crystal & space group & theory & result \\
\hline
ScNbW$_4$ & F$\bar{4}$3m & SCAN & unit cell volume 419.9 Å³; number of atoms in the cell 24 \\
Na5NdO4 & Immm & DFT (r2SCAN) & unit cell volume (Z = 2) 300.8 Å³ \\
lanthanum lutetium oxide (LaLuO$_3$) & P3m1 & DFT (r2SCAN) & unit cell volume (5 atoms) 73.05 Å³; volume per atom 14.61 Å³ \\
Sn$_3$GeO$_8$ & C2/m & rigid-ion Morse (force field) & unit cell volume 270.7 Å³; number of formula units Z 2 \\
ZnNbF$_6$ & R$\bar{3}$ & PET-MAD-S 1.6 (machine-learned potential) & unit cell volume (hexagonal axes, Z = 3) 318.7 Å³; volume per atom 13.28 Å³ \\
CsLaSSe & R3m & PBEsol+D3(BJ) & unit cell volume (hexagonal axes, Z = 3) 382.7 Å³ \\
Ti$_2$W$_2$S$_5$Se$_3$ & Cm & r²SCAN+D3(BJ) & unit cell volume 463.5 Å³; number of formula units Z 2 \\
HfTi$_3$Si$_2$C$_6$ & P3m1 & DFT (PBEsol) & unit cell volume (12 atoms) 149.3 Å³ \\
La$_2$In$_3$GaAl$_4$ & Amm2 & DFT (r2SCAN) & unit cell volume 467.0 Å³; number of formula units Z 2; volume per atom 23.35 Å³ \\
Ca2SnO4 & Pbam & DFT (PBEsol) & unit cell volume 180.7 Å³; number of formula units Z 2; volume per atom 12.91 Å³ \\
Zn$_3$CuS$_4$ & P$\bar{4}$3m & DFT (PBEsol) & unit cell volume (8 atoms) 149.1 Å³ \\
fct iron platinum & - & DFT (PBEsol) & unit cell volume (Z = 1) 26.79 Å³; volume per atom 13.40 Å³ \\
WRhCoCu & F-43m & hybrid DFT (HSE06) & unit cell volume 211.6 Å³; number of formula units Z 4 \\
LuNiP & F-43m & DFT (PBE) & unit cell volume 202.6 Å³; number of atoms in the cell 12; volume per atom 16.88 Å³ \\
Y4Si2O7N2 & P21/c & DFT (r2SCAN) & unit cell volume 804.6 Å³; number of atoms in the cell 60 \\
CsRhCl$_3$ & Pm$\bar{3}$m & r²SCAN+rVV10 & unit cell volume (5 atoms) 119.9 Å³ \\
Cu$_2$CdSiS$_2$Te$_2$ & Fmm2 & DFT (PBEsol) & unit cell volume 727.6 Å³; number of formula units Z 4; volume per atom 22.74 Å³ \\
maslovite (BiPtTe) & - & r²SCAN+rVV10 & unit cell volume (Z = 4) 299.4 Å³ \\
Cu$_2$InGaSe$_4$ & I$\bar{4}$ & hybrid DFT (HSE06) & unit cell volume (16 atoms) 376.0 Å³ \\
BaPt$_4$Ga & F$\bar{4}$3m & DFT (r2SCAN) & unit cell volume (Z = 4) 464.1 Å³ \\
CsPaS$_3$ & Cmcm & r²SCAN+rVV10 & unit cell volume (20 atoms) 599.8 Å³; volume per atom 29.99 Å³ \\
Cu2Sn2O5 & P-1 & r²SCAN+rVV10 & unit cell volume 423.0 Å³; number of formula units Z 4 \\
tetrafluorosilane (SiF$_4$) & Pbcn & DFT (r2SCAN) & unit cell volume (20 atoms) 284.6 Å³; volume per atom 14.23 Å³ \\
LiAg2PO4 & I-4 & DFT (r2SCAN) & unit cell volume (16 atoms) 195.7 Å³ \\
AlB2-type ScB2 & P6/mmm & MACE-MPA-0 (machine-learned potential) & unit cell volume (3 atoms) 30.08 Å³ \\
Pb3Zn2S3Se2 & Cm & DFT (r2SCAN) & unit cell volume 544.2 Å³; number of atoms in the cell 20; volume per atom 27.21 Å³ \\
RbTlCdSe$_3$ & C2/c & r²SCAN+rVV10 & unit cell volume (96 atoms) 3090 Å³ \\
Cd$_2$HfZrO$_6$ & Fm$\bar{3}$m & DFT (PBEsol) & unit cell volume (40 atoms) 541.4 Å³ \\
Cr2VO6 & P42/mnm & DFT (r2SCAN) & unit cell volume 172.3 Å³; number of atoms in the cell 18 \\
sodium potassium fluorosilicate (KNaSiF$_6$) & P312 & MS1 & unit cell volume (9 atoms) 138.9 Å³ \\
V$_4$CuAs & P4/mcc & DFT (PBE) & unit cell volume 165.6 Å³; number of atoms in the cell 12; volume per atom 13.80 Å³ \\
palladium(IV) fluoride (PdF$_4$) & I4$_1$md & DFT (r2SCAN) & unit cell volume (Z = 4) 252.2 Å³ \\